compound  space group  method  perceptual lightness L*  color coordinate a*  b* coordinate in CIELAB colour space  chroma C*
Pt3Pu  Pm-3m  DFT-r2SCAN  81  -3  -1  3
Sc5ZrAs6  C2/m  DFT-r2SCAN  71  -1  1  2
GaPrPt  Pnma  DFT-r2SCAN  76  3  5  6
Ni3PtSc4  R-3m  DFT-r2SCAN  66  8  1  8
Bi2NY4  I4/mmm  r2SCAN+rVV10  59  2  -12  12
NbMnCoPt  Pmmm  DFT-r2SCAN  83  0.00  1  1
Li2NiAl8  P4/mmm  DFT-r2SCAN  87  3  0.00  3
Ba2Pd5Sb  I4mm  DFT-r2SCAN  73  0.00  7  7